Task: estimate the r2SCAN meta-GGA result for Nb$_3$GaN [Cmcm].
Answer: total magnetic moment 0.00 μB per formula unit

Q: What does HSE06 hybrid DFT give for Pd$_6$NiBi [P4/mmm] (remark: another spin order may be lower)?
A: The total magnetic moment is 2.24 μB per formula unit.

Q: What does HSE06 hybrid DFT give for delafossite CuRhO$_2$?
A: The total magnetic moment is 0.00 μB per formula unit.

Task: estimate the r2SCAN meta-GGA result for YInW$_2$N$_6$ [Pbcn].
Answer: total magnetic moment 0.00 μB per formula unit

Q: What does PBE+U give for Li$_2$ScFeF$_7$ [Imma]?
A: The total magnetic moment is 0.00 μB per formula unit.

Task: estimate the r2SCAN meta-GGA result for Cs$_2$Ni$_2$W$_3$O$_{12}$ [P2$_1$3] (remark: the magnetic order is undecided).
Answer: total magnetic moment 0.00 μB per formula unit

Task: estimate the HSEsol result for MgSi4C4O [R3m].
Answer: total magnetic moment 0.00 μB per formula unit

Q: What does r2SCAN meta-GGA give for Tc$_2$Al$_3$ [P-3m1]?
A: The total magnetic moment is 0.00 μB per formula unit.